DFT results

Task: estimate the r2SCAN result for ScMo6S8 (R-3).
Answer: shear elastic modulus 38.9 GPa, Young's modulus of elasticity 103 GPa, Poisson coefficient 0.32, crystallographic density Dx 5.47 g cm⁻³, bulk modulus B 88.9 GPa and universal anisotropy factor AU 4.0

Q: What does r2SCAN give for Al₈EuFe₄ (I4/mmm)?
A: The site-projected magnetic moment of Eu is -6.68 μ_B and the site-projected magnetic moment of Fe is 2.14 μ_B.

Q: What does r2SCAN+rVV10 give for Cl₂IO₂Rb (Cmcm)?
A: The Vzz(Rb) is 8.60 ×10²¹ V/m², the Rb quadrupolar asymmetry parameter ηQ is 0.32, the unsigned quadrupole coupling constant (QCC) of Rb is 27.8 MHz, the frequency of the uppermost Rb NQR line is 14.1 MHz, the Vzz(I) is -53.0 ×10²¹ V/m² and the I quadrupolar asymmetry parameter ηQ is 0.44.

Task: estimate the r2SCAN result for Au₄Ba₃In₂Zn₂ (P-3m1).
Answer: real relative permittivity (n² − k²) at 633 nm -6.6 and Im(ε) at 633 nm 13

Q: What does HSE06 give for a Hg_Ag center in AgBr₂I (C2/m) (1 in 8) (remark: doubtful)?
A: The ΔE_sub is 0.7 eV.

Task: estimate the r2SCAN+rVV10 result for Cl₃GeH₄N (R3) (on the lattice of H4SnNCl3).
Answer: shear modulus (VRH average) 4.51 GPa, E_Hill 10.97 GPa, elastic stiffness constant C11 14.60 GPa, elastic stiffness constant C12 5.61 GPa and elastic stiffness constant C13 3.74 GPa

Q: What does PBEsol give for Hf4AlC2Se (P-6m2)?
A: The DOS within ~0.2 eV of EF is 0.197 states/eV per atom, the shear modulus (VRH average) is 118.7 GPa, the E_Hill is 283.8 GPa, the elastic stiffness constant C11 is 310.8 GPa, the elastic stiffness constant C12 is 71.32 GPa and the elastic stiffness constant C13 is 86.52 GPa.

Task: estimate the WC result for ordered Hf₀.₅Zr₁.₅Pd (P4mm).
Answer: formation enthalpy -0.5 eV atom⁻¹

Task: estimate the r2SCAN with HSE06 band edges result for a Cl_O center in I₃NaO₈ (P-4) (site 4h at 0.27 0.43 0.79, in equilibrium with the phases into which the crystal would decompose).
Answer: charge-state +1 formation energy (EF at the VB maximum) -0.36 eV, charge-state 0 formation energy (EF at the VB maximum) 2.52 eV and charge-state -1 formation energy (EF at the VB maximum) 5.01 eV

Task: estimate the r2SCAN result for Al₅Co₆Fe (Cmmm).
Answer: cell volume per atom 11 Å³ per atom

Task: estimate the r2SCAN+rVV10 result for Bi₄GeLa₅ (I4/m).
Answer: unsigned quadrupole coupling constant (QCC) of Bi 57.0 MHz and frequency of the uppermost Bi NQR line 9.49 MHz

Q: What does SevenNet-0 (machine-learned potential) give for Ga₃Mg₃O₁₄Si₂Ta (P321)?
A: The softest optical mode frequency at q = 0 (negative if unstable) is -164.1 1/cm.

Q: What does LDA give for a neutral V_Ag center (next to 7 Ag, 1 Ga and 4 Sn) in Ag₄GaSn (C2/m) (24-atom cell)?
A: The DOS within ~0.4 eV of EF is 0.290 states/eV per atom.

Task: estimate the r2SCAN result for Al₄InSr₂Zn₃ (P-4m2).
Answer: minimum Zn–Al interatomic distance 2.55 Å, minimum In–Al interatomic distance 2.73 Å and minimum Sr–Zn interatomic distance 3.33 Å

Task: estimate the HSE06 result for ordered K₀.₅Na₀.₅Mn₂AsTe (Amm2).
Answer: computed minimum direct band gap 1.57 eV

Task: estimate the LDA result for NbAsS (Immm) (+3% uniaxial strain along [001]).
Answer: DOS within ~0.2 eV of EF 0.696 states/eV per atom, E(ε) − E(0) 7.017 meV atom⁻¹ and uniaxial stress (tension positive) 4.590 GPa

Q: What does r2SCAN give for MgV4S8 (P-1)?
A: The elastic modulus c45 is 1.1 GPa, the elastic modulus c46 is -0.4 GPa and the elastic modulus c56 is 3.5 GPa.

Q: What does r2SCAN+rVV10 give for Br₆HoRbSn (P312) (remark: 4f levels left out)?
A: The energy above the ground-state hull is 33 meV atom⁻¹, the crystallographic density Dx is 4.13 g cm⁻³ and the SOC-corrected formation energy is -1.655 eV atom⁻¹.

Task: estimate the r2SCAN result for As₃O₆Sb (R3c).
Answer: crystallographic density Dx 4.58 g cm⁻³, energy relative to competing phases 82 meV atom⁻¹ and cohesive energy Ec 4.05 eV atom⁻¹

Task: estimate the r2SCAN+rVV10 result for amorphous C50H50 at 1.805 g/cm³ (remark: a learned potential made the glass).
Answer: Young's modulus of elasticity 117 GPa, average number of nearest neighbors per atom 3.52, average bond length 1.487 Å, formation energy per atom 0.0803 eV atom⁻¹ and pressure 12 GPa

Q: What does r2SCAN+U give for spinel Li₂Mn₃NiO₈?
A: The width of the fully spin-polarized energy window below the VBM is 0.50 eV and the fully spin-polarised energy range at the bottom of the conduction band is 0.68 eV.

Q: What does r2SCAN give for Sc₃Zr₈ (C2/m)?
A: The Sc 3d partial density of states at the Fermi level per eV per Sc atom is 1.10 and the Zr 4d partial density of states at the Fermi level per eV per Zr atom is 1.34.

Q: What does r2SCAN give for Sc2Ni2Ge (C2/c)?
A: The elastic modulus c46 is 9.2 GPa.

Task: estimate the WC result for GaIn₂N₃Sc₉ (P-3m1) (remark: doubtful: it includes the strain energy of another functional's geometry).
Answer: formation enthalpy -1.2 eV atom⁻¹